First-principles data

formula & symmetry & functional & result \\
\hline
tetragonal Ir4Nb & I4/m & DFT (PBEsol) & volume of the conventional unit cell 146.1 Å³; number of formula units Z 2 \\
orthorhombic SrO2 & Immm & DFT-LDA & volume of the conventional unit cell (Z = 2) 86.01 Å³ \\
tetragonal GaRhSr2N & P4/mmm & DFT-LDA & volume of the conventional unit cell (Z = 1) 104.5 Å³ \\
Fr2CuScCl6 & Fm-3m & r2SCAN+rVV10 & volume of the conventional unit cell (Z = 4) 1051 Å³; volume per atom 26.28 Å³ \\
orthorhombic HfCo2O5 & Cmcm & PBE+U & volume of the conventional unit cell 391.7 Å³; number of formula units Z 4 \\
tetragonal RuHf4 & I4/m & r2SCAN meta-GGA & volume of the conventional unit cell (10 atoms) 199.9 Å³ \\
Nb4ZnSnC2 & P-6m2 & N12 & volume of the conventional unit cell (Z = 1) 118.3 Å³; volume per atom 14.79 Å³ \\
monoclinic AlInPAs & Pm & MACE-MPA-0 (machine-learned potential) & volume of the conventional unit cell 198.6 Å³; number of formula units Z 2 \\